- As1 B2 P1 [I-42d, #122]: r²SCAN Fröhlich α (holes) 0.008, binding energy of the hole polaron 0.71 meV
- Cu6 Nb1 Ta1 Te8 [P-4m2, #115]: r2SCAN+rVV10 and r2SCAN Fröhlich α (holes) 0.077, binding energy of the hole polaron 1.4 meV, effective mass of the hole polaron 0.54 m0, average ħω_LO 18 meV
- Sr2BiAuO6 [C2/m]: r²SCAN Fröhlich α (holes) 5.00, binding energy of the hole polaron 235 meV, average ħω_LO 43 meV
- CaTiN2 [P4/nmm]: r²SCAN Fröhlich α (holes) 1.19, binding energy of the hole polaron 79 meV, effective mass of the hole polaron 0.74 m0, average ħω_LO 66 meV
- Bi1 Cu1 O1 Se2 Sr1 [P2$_1$/m, #11]: r²SCAN Fröhlich α (holes) 2.71, binding energy of the hole polaron 68 meV
- Rb1 Tb1 Te3 Zn1 [Cmcm, #63]: r2SCAN+rVV10 and r2SCAN Fröhlich α (holes) 1.57, binding energy of the hole polaron 27 meV, effective mass of the hole polaron 0.57 m0, average ħω_LO 17 meV
- As3 Br1 Hg2 [C2/c, #15]: r2SCAN+rVV10 and r2SCAN Fröhlich α (holes) 1.07, binding energy of the hole polaron 12 meV, effective mass of the hole polaron 0.91 m0, average ħω_LO 11 meV
- beta-hafnium nitride chloride: r2SCAN+rVV10 and r2SCAN Fröhlich α (holes) 1.87, binding energy of the hole polaron 104 meV, effective mass of the hole polaron 1.6 m0, average ħω_LO 54 meV
- potassium metathioborate [R-3c, #167]: r²SCAN Fröhlich α (holes) 4.45, binding energy of the hole polaron 103 meV, effective mass of the hole polaron 4.2 m0, average ħω_LO 23 meV
- BiScSe3 [R3m]: r2SCAN+rVV10 and r2SCAN Fröhlich α (holes) 1.45, binding energy of the hole polaron 33 meV, effective mass of the hole polaron 1.1 m0, average ħω_LO 22 meV
- Ba3 O1 Sb2 [Pbam, #55]: r2SCAN+rVV10 and r2SCAN Fröhlich α (holes) 1.50, binding energy of the hole polaron 34 meV, effective mass of the hole polaron 1.0 m0, average ħω_LO 23 meV
- Ba3 O9 Rh2 W1 [P6$_3$/mmc, #194]: r²SCAN Fröhlich α (holes) 3.32, binding energy of the hole polaron 173 meV, average ħω_LO 50 meV
- Ca1 P4 Sr2 [Fdd2, #43]: r2SCAN+rVV10 and r2SCAN Fröhlich α (holes) 1.49, binding energy of the hole polaron 41 meV, effective mass of the hole polaron 1.8 m0, average ħω_LO 27 meV
- Cu2MgSiTe3S [Cm]: r2SCAN+rVV10 and r2SCAN Fröhlich α (holes) 0.361, binding energy of the hole polaron 12 meV, average ħω_LO 33 meV
- Mo2 S4 Se2 W1 [P3m1, #156]: r2SCAN+rVV10 and r2SCAN Fröhlich α (holes) 0.017, binding energy of the hole polaron 0.61 meV, effective mass of the hole polaron 0.77 m0